First-principles data

Na₂CdBr₄ (space group Cmmm, no. 65)
functional: r2SCAN+rVV10
E(VB) − E(VB−1): 0.00 eV

K(NH₃)₂NH₂ (space group C222₁, no. 20)
functional: r2SCAN+rVV10
E(VB) − E(VB−1): 0.00 eV

FrRbBr2 (space group R-3m)
functional: r2SCAN+rVV10
E(VB) − E(VB−1): 0.00 eV

Cd₂OS (space group Pnma, no. 62)
functional: r²SCAN
E(VB) − E(VB−1): 0.00 eV

Sr3PbS4 (space group Pmmm)
functional: r2SCAN+rVV10
E(VB) − E(VB−1): 0.97 eV

CsKNaH₃ (space group P2₁/m, no. 11)
functional: r²SCAN
E(VB) − E(VB−1): 0.35 eV

Ba₂SeBr₂ (space group R3̄m, no. 166)
functional: r2SCAN+rVV10
E(VB) − E(VB−1): 0.00 eV

C₈H₁₈Cl₆N₁₀P₆ (space group P1̄, no. 2)
functional: r2SCAN+rVV10
E(VB) − E(VB−1): 0.00 eV

Rb₃Tl₂AgCl₆ (space group C2/m, no. 12)
functional: r2SCAN+rVV10
E(VB) − E(VB−1): 0.00 eV

Li5CuO2S (space group P4/mmm)
functional: r²SCAN
E(VB) − E(VB−1): 0.00 eV

CsHF3 (space group P21/c)
functional: r²SCAN
E(VB) − E(VB−1): 0.00 eV

C18H12F4 (space group P-1)
functional: r2SCAN+rVV10
E(VB) − E(VB−1): 1.21 eV

Ca₇RuN₆ (space group Pbcn, no. 60)
functional: r²SCAN
E(VB) − E(VB−1): 0.00 eV

RbTlMgCl₄ (space group P2₁/m, no. 11)
functional: r2SCAN+rVV10
E(VB) − E(VB−1): 0.00 eV

Cs₂ZrO₃ (space group Cmcm, no. 63)
functional: r²SCAN
E(VB) − E(VB−1): 0.00 eV

Tl₃Er₂SbS₆ (space group C2/m, no. 12)
functional: r2SCAN+rVV10
E(VB) − E(VB−1): 0.54 eV